DFT results

crystal	symmetry	method	result
trigonal YScAlN$_{3}$	P3m1	DFT (PBEsol)	density 4.996 g/cm³; mean distance to the nearest neighbour 2.210 Å; lattice constant a 3.180 Å; lattice constant c 7.701 Å; mean distance from the Al site to its 6 nearest neighbours 2.149 Å
Li7F	P-3m1	r2SCAN+rVV10	density 0.83 g/cm³; energy above competing phases 36 meV/atom; cohesive energy 2.29 eV/atom; states at Fermi level 0.32 per eV per atom